We ran r2SCAN+rVV10 with HSE06 band edges on a Ge vacancy defect in cesium hexachlorogermanate (Cs₂GeCl₆) in Fm3̄m and found that its no. of unpaired electrons for defect charge +2 is 0.00, its no. of unpaired electrons for defect charge +1 is 1, its no. of unpaired electrons for defect charge 0 is 0.00, its no. of unpaired electrons for defect charge -1 is 1 and its no. of unpaired electrons for defect charge -2 is 0.00.
We ran HSE06 on Sc vacancy in ScAlN2 in Pmc21 and found that its (3+/2+) thermodynamic transition level below the conduction band edge is 3.47 eV, its (2-/3-) thermodynamic transition level above the valence band edge is 2.07 eV and its (2-/3-) thermodynamic transition level below the conduction band edge is 2.16 eV.
When BaTiP2S8 in P-3 (+1.5% biaxial strain in the (0001) plane) is calculated with HSE06, the calculated direct gap Eg,dir is 1.724 eV.
We ran r2SCAN on GaAl₃As₂Bi₂ in P3m1 (on the lattice of GaAl3As2Sb2) and found that its lowest Γ-point phonon frequency excluding acoustic modes (imaginary reported as negative) is 30.43 cm⁻¹.
When C9H8N4O2S in P-1 is calculated with HSE06, the calculated min. direct gap is 2.57 eV and the bandgap calculated with spin–orbit coupling (SOC) is 2.57 eV.
When KYbO₂ in P6₃/mmc is calculated with r2SCAN, the B0 is 92 GPa.
When the Ga₀.₆₂₅In₀.₃₇₅N/GaN heterojunction, strained to ZnO (0001) is calculated with HSE06 + spin-orbit coupling (remark: this method failed a lab check: barrier for holes), the valence band discontinuity ΔEv (positive if higher in the first layer) is 0.301 eV.
When the (001) face of PbAlO(BO₃) in Pnma (outermost layer O, subsurface Pb, B, 2 O, O and 2 Al) is calculated with r2SCAN, the surface energy is 1.16 J m-2.